First-principles data

Q: What does r2SCAN+rVV10 give for YAg5Te4 (Immm)?
A: The electron m* (∥ a) is 0.049 mₑ, the electron effective mass along [010] is 0.13 mₑ and the electron mass parallel to the c-axis is 0.14 mₑ.

Task: estimate the r2SCAN+rVV10 result for Rb₂SrHgCl₆ (P2₁/c).
Answer: energy above hull (E_hull) 42 meV/atom, cohesive energy of the solid 3.27 eV atom⁻¹, density 3.69 g/cc and formation enthalpy with spin-orbit coupling -2.039 eV atom⁻¹

Q: What does HSE06 give for Mo3N (P-6m2)?
A: The lowest zone-center optical phonon frequency (negative if imaginary) is -72.80 1/cm.

Task: estimate the r2SCAN result for chalcopyrite GaAlAs2 (I-42d).
Answer: lowest zone-center optical phonon frequency (negative if imaginary) 91.07 1/cm, mean κ_lat (T = 300 K) 39.27 W/mK, κL perpendicular to c at 300 K 39.24 W/mK and average lattice thermal conductivity of the isotopically pure crystal at 300 K 39.83 W/mK
Experimentally, Al0.5Ga0.5As (alloy, F-43m) has a thermal conductivity of 11 W/(m K) (alloy).

Task: estimate the r2SCAN result for NaBrF₄ (I-4).
Answer: cell volume per atom 18.1 Å³/atom

Task: estimate the r2SCAN result for K2ZnPt2O6 (C2/m).
Answer: DOS effective mass md* of the conduction band 3.5 mₑ, CB effective density of states at 300 K 1.7e+20 cm^-3, energy separation to the next conduction band 0.44 eV, hole effective mass mh* 6.4 mₑ, valence-band density-of-states effective mass 7.1 mₑ and effective DOS Nv (T = 300 K) 4.8e+20 cm^-3

Q: What does r2SCAN give for CaPd₆Sn₄ (P-6m2)?
A: The g(EF) is 0.30 per eV per atom.

Task: estimate the r2SCAN result for AuSiAs (C2) (at 300 K).
Answer: 3rd-order/2nd-order force ratio in percent for thermal displacements with classical statistics 15, percent of heat-carrying phonon scattering due to four-phonon processes 9 and percentage contribution of tunneling to thermal conductivity 0.00

Task: estimate the r2SCAN result for BaSr₃C₈ (C2).
Answer: static k value 8.9

Task: estimate the r2SCAN result for ZrPd₂Zn₂ (C2/m).
Answer: ε″ (interband, 3 eV) 12 and ε″ (interband, 5 eV) 9.2

Q: What does r2SCAN+U give for Cu₂NiSiO₅ (C2/m) (at 600 K)?
A: The median vg (heat carriers, highest-κ direction) is 3.1 km s⁻¹ and the median phonon lifetime (heat-carrying modes, κ_max direction) is 5.1 ps.

Q: What does r2SCAN+rVV10 give for CuSn3As5 (P1)?
A: The magnetic moment per atom is 0.00 Bohr magnetons per atom.